| Crystal | Space group | Theory | Result |
|---|---|---|---|
| In6As5Sb | P-4m2, No. 115 | PET-OMat-S (machine-learned potential) | unit cell volume (12 atoms) 369.2 Å³; volume per atom 30.77 Å³ |
| SiSn | I213, No. 199 | DFT-LDA | unit cell volume 366.2 Å³; number of formula units Z 8 |
| In6Ga2N | Fm-3m, No. 225 | DFT (PBEsol) | unit cell volume 797.0 Å³; number of formula units Z 4 |
| HfCoZn | Cmcm, No. 63 | DFT-LDA | unit cell volume 169.3 Å³; number of atoms in the cell 12 |
| Al2Cu | P4/mmm | MACE-MPA-0 (machine-learned potential) | unit cell volume (Z = 1) 49.87 Å³; volume per atom 16.62 Å³ |
| Ca2LaN2 | R-3m, No. 166 | r2SCAN meta-GGA | unit cell volume (hexagonal axes, Z = 3) 334.3 Å³ |
| La2AsSe | P4/mmm, No. 123 | optPBE-vdW | unit cell volume (4 atoms) 117.3 Å³ |
| CoCN2 | P63/mmc, No. 194 | DFT (PBEsol) | unit cell volume 68.39 Å³; number of atoms in the cell 8 |